Computed values

TiMnO₃-I; r2SCAN; net magnetisation per formula unit 0.00 μ_B